r2SCAN run on LiMgNiSn intermetallic (#216) finished: net magnetic moment = 0.00 μB/formula unit
HSE06 run on ThTe2Cl2 (#12) finished: total magnetic moment per formula unit = 0.00 μB
LDA run on AgCo2Sn intermetallic (#216) (remark: another spin order may be lower) finished: net magnetic moment = 2.68 μB per formula unit
r2SCAN run on chromium hafnium selenide CrHf3Se6 (#148) finished: net magnetic moment = 0.00 μB/formula unit
PBE run on Nd3Tl5 intermetallic (#63) (remark: 4f moments left out) finished: net magnetic moment = 0.00 μB per formula unit
r²SCAN+D4 run on Fe2BP3O12 (#176) (remark: in its own antiferromagnetic order) finished: magnetic moment = 0.00 μB/formula unit
HSE06 run on Cu2RhIrRe2S8 (#2) finished: total magnetic moment per formula unit = 0.00 μB
r2SCAN run on Ce(CN2)F (Cmcm) finished: total spin moment = 0.00 μB per formula unit
r²SCAN+rVV10 run on copper zinc indium sulfide CuZn3InS5 (#1) finished: net magnetic moment = 0.00 μB per formula unit
r2SCAN run on rubidium gold antimonide Rb2AuSb (#63) finished: net magnetic moment = 0.00 μB per formula unit
LDA run on manganese sulfide MnS2 (#186) (remark: other calculations of this phase find no net moment) finished: net magnetic moment = 2.21 μB/formula unit
r2SCAN run on Mn6ZnSiN2 (#123) (remark: another spin order may be lower) finished: net magnetic moment = 20.02 μB per formula unit